DFT results

hexagonal BaO (space group No. 194), point defect K_Ba | r2SCAN, against HSE06's band edges | acceptor ionization energy ΔE_A from the valence band edge 0.49 eV | depth of the defect's deepest level from the nearer band edge 0.49 eV
cubic Cd4SeTe3 (space group No. 215), point defect Li_Cd | a hydrogen-like model (on r2SCAN+rVV10's band mass) (remark: a hydrogen-like estimate) | acceptor ionization energy ΔE_A from the valence band edge 0.08 eV | depth of the defect's deepest level from the nearer band edge 0.08 eV